Computed values

[r2SCAN+rVV10] ScSbTe (I4/mmm, tetragonal): electronic DOS at the Fermi energy = 0.11 per eV per atom
[r2SCAN] TaMnNiPt (Pmmm): electronic DOS at the Fermi energy = 0.29 per eV per atom
[r2SCAN] Ca2IrPtSn4 (Amm2): electronic DOS at the Fermi energy = 0.35 per eV per atom
[r2SCAN] Ca2PdZn (P21/m): electronic DOS at the Fermi energy = 0.57 per eV per atom
[r2SCAN] Ca2Zn3AlGe4 (P-4m2, tetragonal): electronic DOS at the Fermi energy = 0.16 per eV per atom
[r2SCAN] Ba2ZnSn3 (Pmm2, orthorhombic): electronic DOS at the Fermi energy = 0.43 per eV per atom
[r2SCAN] Hf2MnPd (Fm-3m): electronic DOS at the Fermi energy = 0.93 per eV per atom
[r2SCAN] MgCoSb (P4/nmm): electronic DOS at the Fermi energy = 0.44 per eV per atom
[r2SCAN] Pd3Ag2Ga8 (P2/m, monoclinic): electronic DOS at the Fermi energy = 0.30 per eV per atom
[r2SCAN] ZrNi2Ga2 (P4/nmm, tetragonal): electronic DOS at the Fermi energy = 0.59 per eV per atom
[r2SCAN+rVV10] Ba2Pd2Ga (R-3m): electronic DOS at the Fermi energy = 0.57 per eV per atom
[r2SCAN] CaMg2Pd4Sn (R-3m, rhombohedral): electronic DOS at the Fermi energy = 0.32 per eV per atom
[r2SCAN] Y3InAl3 (C2/m, monoclinic): electronic DOS at the Fermi energy = 0.53 per eV per atom
[r2SCAN] Sr2Zn4GaAl3 (P-4m2): electronic DOS at the Fermi energy = 0.37 per eV per atom
[r2SCAN] Ti4Ni3Cu (P2, monoclinic): electronic DOS at the Fermi energy = 0.83 per eV per atom
[r2SCAN] YWC2 (Pnma, orthorhombic): electronic DOS at the Fermi energy = 0.28 per eV per atom
[r2SCAN] Y2MgIn9 (P4/mmm, tetragonal): electronic DOS at the Fermi energy = 0.43 per eV per atom
[r2SCAN+rVV10] Ca2Zn3Bi4 (Cmce): electronic DOS at the Fermi energy = 0.33 per eV per atom
[r2SCAN+rVV10] La2PtS (R-3m, rhombohedral): electronic DOS at the Fermi energy = 0.58 per eV per atom
[r2SCAN] AmMoN3 (C2/c): electronic DOS at the Fermi energy = 0.39 per eV per atom
[r2SCAN] Ba2Pt4CuGa3 (P-4m2, tetragonal): electronic DOS at the Fermi energy = 0.44 per eV per atom
[r2SCAN] Sr3Mg2In9 (Immm, orthorhombic): electronic DOS at the Fermi energy = 0.40 per eV per atom
[r2SCAN] Ni2RhS4 (Imma, orthorhombic): electronic DOS at the Fermi energy = 0.51 per eV per atom
[r2SCAN] Sc3VC3 (Cmcm, orthorhombic): electronic DOS at the Fermi energy = 0.093 per eV per atom